First-principles data

MEAM (force field) gives MnCo5Ni4 (Pmmm) a unit cell volume (10 atoms) of 111.0 Å³ and a volume per atom of 11.10 Å³.
r2SCAN gives LiMoN2 (P63/mmc) a unit cell volume of 75.92 Å³ and a number of formula units Z of 2.
PBE gives 6H-ZnS (P63mc) a unit cell volume (12 atoms) of 242.0 Å³.
r2SCAN+SOC predicts that V5RuGe2 (P-4m2) has a unit cell volume of 105.4 Å³ and a number of atoms in the cell of 8.
r2SCAN gives Ag5Sb (Pmmn) a unit cell volume (Z = 2) of 223.7 Å³.
r2SCAN+rVV10 predicts that Er3Au3Sb4 (I-43d) has a unit cell volume (40 atoms) of 936.4 Å³.
r2SCAN gives K2LiCr3H12 (Pmna) a unit cell volume (36 atoms) of 376.9 Å³.
r2SCAN gives SrEu(OH)2Br2 (Cm) a unit cell volume (16 atoms) of 307.5 Å³ and a volume per atom of 19.22 Å³.
PBEsol predicts that In4AlAs5 (R3m) has a unit cell volume (hexagonal axes) of 833.5 Å³ and a number of atoms in the cell of 30.
r2SCAN predicts that RuIr2 (P-3m1) has a unit cell volume (3 atoms) of 41.91 Å³.
SevenNet-l3i5 (machine-learned potential) predicts that Cd7S3Se2Te2 (Imm2) has a unit cell volume (28 atoms) of 835.7 Å³.
LDA gives AcPt2Ge (Cmcm) a unit cell volume of 332.8 Å³, a number of formula units Z of 4 and a volume per atom of 20.80 Å³.
MS2 predicts that wurtzite lithium chloride has a unit cell volume of 80.85 Å³, a number of atoms in the cell of 4 and a volume per atom of 20.21 Å³.
r2SCAN gives PdPt4Ag (P4/mmm) a unit cell volume of 93.00 Å³ and a number of formula units Z of 1.
r2SCAN predicts that TiSCl (I-4m2) has a unit cell volume (Z = 8) of 501.8 Å³.
HSE06 gives CsAgCdTe2 (I-4m2) a unit cell volume of 347.0 Å³ and a number of formula units Z of 2.
SevenNet-l3i5 (machine-learned potential) predicts that Hf4Ni3P8 (P-4m2) has a unit cell volume of 223.6 Å³ and a number of formula units Z of 1.
PBE gives PbSi5C3Ge3 (P3m1) a unit cell volume of 208.7 Å³ and a number of formula units Z of 1.
SevenNet-l3i5 (machine-learned potential) gives Ba2TiZrO6 (Fm-3m) a unit cell volume of 568.0 Å³ and a number of atoms in the cell of 40.
r2SCAN predicts that InGa2As3 (P3m1) has a unit cell volume of 147.8 Å³, a number of formula units Z of 1 and a volume per atom of 24.64 Å³.
AM05 gives CaHfCu2 (P4/mmm) a unit cell volume of 74.54 Å³ and a number of formula units Z of 1.
PBE predicts that CoCu (P-3m1) has a unit cell volume of 91.35 Å³ and a number of atoms in the cell of 8.
r2SCAN gives La2Y3Ta2O12 (C2/m) a unit cell volume (Z = 2) of 540.6 Å³.
PBEsol gives ScNbAlGaSb2 (Cm) a unit cell volume (Z = 4) of 464.1 Å³.
r2SCAN predicts that Cs2HfTaON3 (Pbca) has a unit cell volume (Z = 8) of 1382 Å³.
PBEsol predicts that K6S2HCl (C2) has a unit cell volume of 743.7 Å³ and a number of formula units Z of 2.
r2SCAN gives Y4GaAlN6 (C2/m) a unit cell volume (24 atoms) of 310.1 Å³.
r2SCAN+rVV10 predicts that Mn2Te2Se (P63/mmc) has a unit cell volume (Z = 2) of 237.3 Å³ and a volume per atom of 23.73 Å³.
r2SCAN predicts that TiNbCu3Al (Amm2) has a unit cell volume (Z = 2) of 168.7 Å³.
r2SCAN gives Al2PAs (P3m1) a unit cell volume of 86.75 Å³, a number of atoms in the cell of 4 and a volume per atom of 21.69 Å³.
r2SCAN predicts that Mg3Cu3Ga8 (Immm) has a unit cell volume (28 atoms) of 455.8 Å³.
r2SCAN+rVV10 predicts that BaGd2Te4 (Pnma) has a unit cell volume of 1006 Å³, a number of atoms in the cell of 28 and a volume per atom of 35.93 Å³.